Calculated properties

Ag2 Mn1 S4 Sr1 (I-42m, no. 121) by r2SCAN -> total magnetic moment 3.29 μB/formula unit
Y2O2Se (yttrium oxyselenide) (I4/mmm, no. 139) by r2SCAN+rVV10 -> total spin moment 0.00 μB/formula unit